Suzuki-type Li6MgBr8 (space group Fm-3m) by r2SCAN, at 300 K with vibrations -> equilibrium volume at 300 K (r2SCAN + phonons) 23.13 Å^3/atom